r2SCAN with HSE06 band edges gives vanadium incorporated on the zinc sublattice in S4 Y2 Zn1 (space group #62) (Δμ at the growth limit of lowest defect ΔHf) (remark: further charges may be stable) a charge-state -3 formation energy (EF at the VB maximum) of 11.56 eV.

r2SCAN with HSE06 band edges gives an yttrium-on-zinc antisite in O1 P1 Y1 Zn1 (space group #166) (Δμ at the growth limit of lowest defect ΔHf) a charge-state +1 formation energy (EF at the VB maximum) of 1.76 eV, a charge-state -1 formation energy (EF at the VB maximum) of 5.02 eV, a charge-state -2 formation energy (EF at the VB maximum) of 7.03 eV and a charge-state -3 formation energy (EF at the VB maximum) of 9.10 eV.

r2SCAN with HSE06 band edges gives cobalt incorporated on the palladium sublattice in O4 Pd1 Se1 (space group #15) (reservoirs: phases into which the host would decompose) a charge-state +1 formation energy (EF at the VB maximum) of 0.94 eV, a charge-state 0 formation energy (EF at the VB maximum) of 0.62 eV and a charge-state -2 formation energy (EF at the VB maximum) of 6.68 eV.

r2SCAN with HSE06 band edges gives Eu on Ag's site in BaAg2O2 (space group I41/amd) (in equilibrium with the phases into which the crystal would decompose) (remark: further charges may be stable) a charge-state +2 formation energy (EF at the VB maximum) of 0.30 eV, a charge-state +1 formation energy (EF at the VB maximum) of 1.67 eV and a charge-state 0 formation energy (EF at the VB maximum) of 4.59 eV.

r2SCAN with HSE06 band edges gives silicon incorporated on the gallium sublattice in As1 Cd1 Ga1 S1 (space group #160) (Δμ at the growth limit of lowest defect ΔHf) a charge-state +1 formation energy (EF at the VB maximum) of -0.68 eV and a charge-state 0 formation energy (EF at the VB maximum) of 0.70 eV.

r2SCAN with HSE06 band edges gives praseodymium incorporated on the scandium sublattice in Al1 C1 O1 Sc1 (space group #186) (Δμ at the growth limit of lowest defect ΔHf) a charge-state +1 formation energy (EF at the VB maximum) of 1.36 eV and a charge-state 0 formation energy (EF at the VB maximum) of 1.14 eV.

r2SCAN with HSE06 band edges gives O on F's site in Ba2ZnF6 (space group I4/mmm) (site 4c at 0 0.5 0, in the growth that favours it most) a charge-state 0 formation energy (EF at the VB maximum) of 1.98 eV and a charge-state -1 formation energy (EF at the VB maximum) of 4.49 eV.

r2SCAN+rVV10 with HSE06 band edges predicts that bromine incorporated on the selenium sublattice in Al1 Cu1 P2 Se6 (space group #146) (Wyckoff position 9b at (0.01, 0.35, 0.15), most favourable chemical potential limit for the defect) has a charge-state +1 formation energy (EF at the VB maximum) of 0.26 eV, a charge-state 0 formation energy (EF at the VB maximum) of 1.34 eV and a charge-state -1 formation energy (EF at the VB maximum) of 2.48 eV.

r2SCAN with HSE06 band edges predicts that Al on Si's site in forsterite (Mg2SiO4) (space group Pnma) (in the growth that favours it most) (remark: further charges may be stable) has a charge-state 0 formation energy (EF at the VB maximum) of 1.63 eV and a charge-state -1 formation energy (EF at the VB maximum) of 3.72 eV.

r2SCAN with HSE06 band edges gives fluorine incorporated on the oxygen sublattice in As2 Cd3 O8 (space group #14) (lattice site 4e (0.12, 0.56, 0.11), growth environment where the defect forms most readily) a charge-state +1 formation energy (EF at the VB maximum) of -1.71 eV and a charge-state -1 formation energy (EF at the VB maximum) of 4.11 eV.

r2SCAN with HSE06 band edges gives a beryllium-on-silicon antisite in chalcopyrite-type BeSiP₂ (Δμ at the growth limit of lowest defect ΔHf) (remark: further charges may be stable) a charge-state 0 formation energy (EF at the VB maximum) of 2.06 eV, a charge-state -1 formation energy (EF at the VB maximum) of 2.36 eV and a charge-state -2 formation energy (EF at the VB maximum) of 3.02 eV.

r2SCAN with HSE06 band edges predicts that a vacant aluminum site in Al2 S4 Sr1 (space group #70) (32h position, fractional coordinates 0.08, 0.3, 0.25, optimal growth conditions for forming this defect) (remark: further charges may be stable) has a charge-state +3 formation energy (EF at the VB maximum) of -0.35 eV, a charge-state +2 formation energy (EF at the VB maximum) of -0.03 eV, a charge-state +1 formation energy (EF at the VB maximum) of 0.80 eV, a charge-state -1 formation energy (EF at the VB maximum) of 4.59 eV, a charge-state -2 formation energy (EF at the VB maximum) of 6.74 eV and a charge-state -3 formation energy (EF at the VB maximum) of 9.71 eV.

r2SCAN with HSE06 band edges gives zirconium incorporated on the tin sublattice in rutile SnO₂ (Δμ at the growth limit of lowest defect ΔHf) a charge-state 0 formation energy (EF at the VB maximum) of 0.36 eV.

r2SCAN with HSE06 band edges predicts that nickel incorporated on the magnesium sublattice in Mg2 S1 Se2 Zn1 (space group #36) (Δμ at the growth limit of lowest defect ΔHf) has a charge-state +2 formation energy (EF at the VB maximum) of 0.92 eV, a charge-state +1 formation energy (EF at the VB maximum) of 0.09 eV, a charge-state 0 formation energy (EF at the VB maximum) of 0.65 eV, a charge-state -1 formation energy (EF at the VB maximum) of 3.19 eV and a charge-state -2 formation energy (EF at the VB maximum) of 7.44 eV.

r2SCAN with HSE06 band edges predicts that sulfur incorporated on the fluorine sublattice in Ba1 F7 Ta1 (space group #205) (24d site (0.05, 0.12, 0.26), growth conditions most favorable to the defect) (remark: further charges may be stable) has a charge-state +3 formation energy (EF at the VB maximum) of -7.36 eV, a charge-state +2 formation energy (EF at the VB maximum) of -3.76 eV, a charge-state +1 formation energy (EF at the VB maximum) of -1.09 eV, a charge-state 0 formation energy (EF at the VB maximum) of 2.64 eV and a charge-state -1 formation energy (EF at the VB maximum) of 7.50 eV.

r2SCAN+rVV10 with HSE06 band edges gives nitrogen incorporated on the tellurium sublattice in Al1 Cu2 In1 Te4 (space group #121) (Δμ at the growth limit of lowest defect ΔHf) a charge-state 0 formation energy (EF at the VB maximum) of 3.87 eV and a charge-state -1 formation energy (EF at the VB maximum) of 3.92 eV.

r2SCAN+rVV10 with HSE06 band edges gives In on Cd's site in HgCdTeSe (space group R3m) (in the growth that favours it most) a charge-state +1 formation energy (EF at the VB maximum) of -0.28 eV and a charge-state 0 formation energy (EF at the VB maximum) of 0.12 eV.

r2SCAN with HSE06 band edges predicts that a vacant gallium site in ordered In₁.₇₅Ga₀.₂₅O₃ (space group #15) (Δμ at the growth limit of lowest defect ΔHf) has a charge-state +2 formation energy (EF at the VB maximum) of 4.01 eV, a charge-state +1 formation energy (EF at the VB maximum) of 4.81 eV, a charge-state 0 formation energy (EF at the VB maximum) of 6.38 eV and a charge-state -3 formation energy (EF at the VB maximum) of 11.35 eV.

r2SCAN+rVV10 with HSE06 band edges predicts that a vacant indium site in In2 Se1 Te3 Zn1 (space group #1) (at (0.48, 0.52, 1.0) on Wyckoff site 1a, growth optimized to form this defect) has a charge-state +3 formation energy (EF at the VB maximum) of 2.18 eV, a charge-state +2 formation energy (EF at the VB maximum) of 1.99 eV, a charge-state +1 formation energy (EF at the VB maximum) of 1.87 eV, a charge-state 0 formation energy (EF at the VB maximum) of 2.46 eV, a charge-state -1 formation energy (EF at the VB maximum) of 2.78 eV and a charge-state -2 formation energy (EF at the VB maximum) of 3.57 eV.

r2SCAN with HSE06 band edges predicts that a vacant sodium site in moskvinite KNa₂YSi₆O₁₅ (Δμ at the growth limit of lowest defect ΔHf) (remark: further charges may be stable) has a charge-state 0 formation energy (EF at the VB maximum) of 2.05 eV and a charge-state -1 formation energy (EF at the VB maximum) of 3.93 eV.

r2SCAN with HSE06 band edges predicts that fluorine incorporated on the oxygen sublattice in Ba3 Bi2 O16 P4 (space group #15) (8f site at (0.07, 0.09, 0.05), most favorable growth conditions for the defect) has a charge-state +1 formation energy (EF at the VB maximum) of -2.52 eV, a charge-state 0 formation energy (EF at the VB maximum) of 1.38 eV and a charge-state -1 formation energy (EF at the VB maximum) of 5.67 eV.

r2SCAN with HSE06 band edges gives nitrogen incorporated on the oxygen sublattice in O2 Rb1 Tm1 (space group #166) (Δμ at the growth limit of lowest defect ΔHf) a charge-state +2 formation energy (EF at the VB maximum) of 0.50 eV, a charge-state +1 formation energy (EF at the VB maximum) of 1.05 eV, a charge-state 0 formation energy (EF at the VB maximum) of 2.43 eV and a charge-state -1 formation energy (EF at the VB maximum) of 4.90 eV.

r2SCAN with HSE06 band edges predicts that Zr on La's site in LaY7O12 (space group C2/c) (in the growth that favours it most) (remark: further charges may be stable) has a charge-state +1 formation energy (EF at the VB maximum) of -4.12 eV and a charge-state -1 formation energy (EF at the VB maximum) of 6.03 eV.

r2SCAN with HSE06 band edges predicts that hydrogen in an interstitial position in baghdadite (Ca₃ZrSi₂O₉) (Δμ at the growth limit of lowest defect ΔHf) has a charge-state +1 formation energy (EF at the VB maximum) of -2.11 eV, a charge-state -1 formation energy (EF at the VB maximum) of 6.25 eV and a charge-state -2 formation energy (EF at the VB maximum) of 12.74 eV.